According to hybrid DFT (HSE06), Pb$_2$CdSn$_3$S$_6$ (space group C2/m, monoclinic) (under uniaxial strain of -2% in the [100] direction) has a calculated VBM–CBM gap of 0.50 eV.
According to r²SCAN+U, eveite (Mn$_2$(AsO$_4$)(OH)) (at T = 300 K) has a phonon thermal conductivity along the a axis of 2.0 W m-1 K-1 and a κ$_{lat}$ (b axis) of 3.0 W m-1 K-1.
According to DFT (r2SCAN), Na$_2$Mo$_2$O$_7$ (disodium dimolybdate) (space group Cmce, orthorhombic) (at T = 300 K) has a 50% quantile of the κ$_L$-weighted phonon frequency distribution for a 100 nm grain size of 67 cm-1 and a 90% quantile of the κ$_L$-weighted phonon frequency distribution for a 100 nm grain size of 610 cm-1.
At the r²SCAN+U level, Ni(VO)$_2$(PO$_4$)$_2$ (space group P2$_1$/c, monoclinic) shows a n(O 2p) per atom summed over filled states of 5.0 and an oxygen 2p band centre (filled states only, valence band top at zero) of -4.14 eV.
According to PET-OMAD-S+D3(BJ) (machine-learned potential), SrCuInSe3 (space group P21/m) has a volume per atom of 22.7 A^3/atom.
According to r²SCAN+rVV10, BiTe$_2$Br$_4$ (space group P$\bar{1}$, triclinic) has a n(Bi 6s) per atom summed over filled states of 2.0, a bismuth 6s band centre (filled states only, valence band top at zero) of -9.54 eV, a n(Bi 6p) per atom summed over filled states of 2.0, a n(Te 5s) per atom summed over filled states of 1.9, a tellurium 5s band centre (filled states only, valence band top at zero) of -10.59 eV and a n(Te 5p) per atom summed over filled states of 3.7.
According to r²SCAN+U, Cu$_3$Co$_2$ScO$_6$ (space group P6$_3$/mcm, hexagonal) has a bulk modulus of 176 GPa.
At the DFT (r2SCAN) level, VPt on a F-terminated diamond (001) substrate shows a specific interface energy γ$_i$ of -1.73 J/m^2.